compound & space group & case & method & remark & result \\
\hline
Y2Rh5Zn5 & Pmmm & - & DFT (r2SCAN) & - & per-atom electron population of the occupied Y(4d) states 2.1; DOS-weighted average of E − E$_{F}$ over occupied Y 4d states -2.51 eV; per-atom electron population of the occupied Rh(4d) states 8.6; DOS-weighted average of E − E$_{F}$ over occupied Rh 4d states -2.21 eV; per-atom electron population of the occupied Zn(3d) states 9.9; DOS-weighted average of E − E$_{F}$ over occupied Zn 3d states -7.27 eV \\
MgPd$_{4}$V & P4/mmm, tetragonal & - & DFT (r2SCAN) & - & first-neighbor distance r(V–Pd) 2.68 Å; first-neighbor distance r(Mg–Pd) 2.71 Å \\
La$_{2}$SnZn$_{5}$ & Cmcm, orthorhombic & - & DFT (r2SCAN) & - & formation energy -0.5 eV/atom \\
InMg$_{5}$ & Cmmm, orthorhombic & - & DFT (r2SCAN) & - & L* (CIELAB colour) 95; CIELAB a* 0.00; CIELAB b* 0.00; CIE 1976 a,b chroma 0.00 \\
alpha-V2O5 & Pmmn & Mo on V's site & r2SCAN+rVV10 with HSE06 band edges & further charges may be stable & (+/0) defect level above the top of the valence band 2.71 eV; (+/0) defect level below the bottom of the conduction band 0.55 eV \\
RhTi2Se6 & C2/m & - & r2SCAN+rVV10 & metallic, and in good metals electrons carry most of the heat & B/G 1.99; longitudinal acoustic velocity 3.31 km/s; transverse sound velocity 1.81 km/s; mean sound velocity v$_{m}$ 2.02 km/s; Debye characteristic temperature 216 K; minimum lattice thermal conductivity 0.50 W m⁻¹ K⁻¹ \\
C$_{14}$H$_{14}$CdN$_{4}$S$_{2}$ & P2$_{1}$/c, monoclinic & - & r2SCAN+rVV10 shifted to the HSE06 gap & - & static index of refraction (electronic only) 1.79; high-frequency dielectric constant ε$_{∞}$ 3.20; refractive index at a wavelength of 589 nm 1.83; long-wavelength refractive-index anisotropy 0.338; birefringence at a wavelength of 589 nm 0.370; reciprocal dispersive power 25 \\
F$_{5}$RhZn & C2/c, monoclinic & $\mathrm{Vac_{F}}$ center, site 4e at 0 0.12 0.25 & r2SCAN with HSE06 band edges & - & (+/0) defect level above the top of the valence band 0.81 eV; (+/0) defect level below the bottom of the conduction band 2.42 eV; (0/-) defect level above the top of the valence band 2.05 eV; (0/-) defect level below the bottom of the conduction band 1.18 eV \\